Simulation summary

r²SCAN gives YZr11 intermetallic (P6/mmm) an absorption of a small sphere in water (400 to 700 nm) of 13 μm²/μm³ and an absorption of a small sphere in water (700 to 1350 nm) of 4.5 μm²/μm³.

GGA-PBEsol predicts that Ba2InBi5 intermetallic (I4mm) has a density of states within about 0.2 eV of the Fermi level of 0.592 states/eV per atom.

r²SCAN+rVV10 gives the cobalt gallium sulfide CoGaS3 (P-3m1) a shear modulus of 32 GPa and a Young's modulus of 79.3 GPa.

r²SCAN predicts that YCu6O8Br (Fm-3m) has an interband ε2 (3 eV) of 5.0 and an interband ε2 (5 eV) of 2.0.

GGA-PBEsol gives Ti6Cr7 intermetallic (R-3m) a bulk modulus of 186 GPa.

r²SCAN with spin–orbit coupling gives negative charge carriers (e⁻) in yttrium aluminum nitride YAl2N3 (Cmc21) a Seebeck coefficient at 300 K (doping 1e+18 per cm³) of -445 μV/K, a Seebeck coefficient at 300 K (doping 1e+19 per cm³) of -251 μV/K, a Seebeck coefficient at 300 K (doping 1e+20 per cm³) of -92 μV/K and a Seebeck coefficient at 300 K (doping 1e+21 per cm³) of -26 μV/K.

MGGAC gives a neutral Ra vacancy (V(Ra)) in radium strontium sulfide RaSr2S3 (P-3m1) (24-atom cell) (remark: doubtful: the moment doesn't fit the electron count, so bands are partly filled on this k-mesh) a net spin moment of the cell of 1.858 μB and a largest spin moment on one atom of 0.141 μB.

GGA-PBEsol predicts that YHf2N3 (P-3m1) has a formation energy of -2.0 eV per atom.

r²SCAN predicts that a (01-15) slab of mercury cadmium telluride HgCdTe2 (R3m) (remark: may be polar) has a surface energy of 0.3 J/m².

r²SCAN predicts that SrSiO3 (P212121) (remark: signs depend on the cell's orientation) has a piezoelectric strain coefficient (d14) of -3.4 pC/N, a piezoelectric strain coefficient (d25) of -1.0 pC/N and a piezoelectric strain coefficient (d36) of -4.0 pC/N.

r²SCAN predicts that the yttrium aluminum sulfide Y3AlS6 (Cmc21) (remark: signs depend on the cell's orientation) has a piezoelectric stress coefficient (e15) of 0.07 C/m², a piezoelectric stress coefficient (e24) of 0.00 C/m², a piezoelectric stress coefficient (e31) of -0.09 C/m², a piezoelectric stress coefficient (e32) of -0.21 C/m² and a piezoelectric stress coefficient (e33) of 0.05 C/m².

r²SCAN gives the lanthanum copper zirconium oxide La2CuZrO6 (P21/m) an electron density of states mass of 2.4 m_e, an effective density of conduction states at 300 K of 9.1e+19 per cm³, a distance to the next conduction band of its spin of 0.87 eV, a hole mass of 1.8 m_e, a hole density of states mass of 2.5 m_e and an effective density of valence states at 300 K of 9.9e+19 per cm³.

sX-LDA predicts that InAlTe2 (Cm) has a calculated smallest direct gap of 0.775 eV.

r²SCAN predicts that α-Fe (211) (outermost layer Fe, subsurface Fe) has a work function of 4.0 eV. As measured, Fe (β, Im-3m) has a work function of 4.62 eV (flagged relatively uncertain, photoemission).

r²SCAN+rVV10 with HSE06 band edges predicts that C on the As site (C(As)) in CuPt-ordered In2AsP (in the growth that favours it most) has a formation energy with Fermi level in mid gap of 2.47 eV.

HSE gives WMoRh2 intermetallic (I4/mmm) a density of states within about 0.2 eV of the Fermi level of 0.366 states/eV per atom and a mean Fermi velocity of 9.112 10⁵ m/s.